First-principles data

Compound, Space group, Method, Result
Ti2VO7P, P1, r2SCAN+U and HSE06, static dielectric constant ε0 11
N2H8TiF5, Pnma, r2SCAN+U+rVV10, principal component of the electric field gradient at the titanium site -3.92 ×10²¹ V/m²; asymmetry parameter η of the Ti EFG tensor 0.47; size of the Ti NMR quadrupolar coupling CQ 23.4 MHz; highest Ti NQR frequency 4.91 MHz